Calculations on a vacancy on the hafnium sublattice complexed with an interstitial hydrogen atom (V(Hf)–H(i)) in ferroelectric orthorhombic hafnia with DFT (r2SCAN) (remark: v_Hf–H_i(-5) may not be converged; v_Hf(-4) may not be converged; v_Hf can rearrange into a lower defect) yield an association energy for V(Hf)⁻⁴ + H(i)⁻¹ → (V(Hf)–H(i))⁻⁵ (isolated defects minus complex) of 0.18 eV.